First-principles data

Task: estimate the r2SCAN meta-GGA result for Sc2YP3 in Immm.
Answer: volume of the unit cell 242.6 Å³ and number of formula units Z 2

Q: What does WC give for TiAl2 in I41/amd?
A: The volume of the unit cell is 376.1 Å³, the number of formula units Z is 8 and the volume per atom is 15.67 Å³.

Q: What does DFT (PBEsol) give for CoSi in Fm-3m?
A: The volume of the unit cell (Z = 4) is 97.98 Å³ and the volume per atom is 12.25 Å³.

Task: estimate the r2SCAN meta-GGA result for KMgNiO6I in P312.
Answer: volume of the unit cell 150.3 Å³ and number of atoms in the cell 10

Task: estimate the r2SCAN+rVV10, at 300 K with vibrations result for defect stannite In2HgTe4.
Answer: volume of the unit cell (Z = 2) 493.6 Å³ and volume per atom 35.26 Å³

Q: What does DFT (PBEsol) give for Mg2CaCs2S4 in C2/m?
A: The volume of the unit cell (18 atoms) is 492.3 Å³ and the volume per atom is 27.35 Å³.

Task: estimate the r2SCAN meta-GGA result for Cu2ZrCa in P4/mmm.
Answer: volume of the unit cell (Z = 1) 78.28 Å³

Task: estimate the PET-OMat-S (machine-learned potential) result for Ga4Al3BN4As4 in P3m1.
Answer: volume of the unit cell 257.2 Å³ and number of formula units Z 1

Q: What does MACE-MPA-0 (machine-learned potential) give for ZnMg6O7 in R-3m?
A: The volume of the unit cell (hexagonal axes) is 408.2 Å³, the number of atoms in the cell is 42 and the volume per atom is 9.719 Å³.

Task: estimate the DFT-LDA result for AlZnTa2 in I4/mmm.
Answer: volume of the unit cell 124.5 Å³ and number of formula units Z 2

Q: What does TPSS give for Al6Co2RhRu3 in Cm?
A: The volume of the unit cell (24 atoms) is 305.9 Å³ and the volume per atom is 12.75 Å³.

Task: estimate the TM result for K2ZrI4Br2 in I4/m.
Answer: volume of the unit cell (Z = 2) 684.6 Å³ and volume per atom 38.03 Å³

Task: estimate the DFT (PBEsol) result for Sn2GeSi2C in Cm.
Answer: volume of the unit cell (Z = 2) 249.3 Å³ and volume per atom 20.77 Å³

Q: What does DFT (PBE) give for Al4PN3 in P-43m?
A: The volume of the unit cell is 102.7 Å³ and the number of atoms in the cell is 8.

Task: estimate the SevenNet-l3i5 (machine-learned potential) result for Co8Ru4W2AlNb in I4mm.
Answer: volume of the unit cell (32 atoms) 406.2 Å³ and volume per atom 12.69 Å³

Q: What does r2SCAN+D3(BJ) give for In2Ba2O5 in C2/m?
A: The volume of the unit cell is 304.9 Å³ and the number of formula units Z is 2.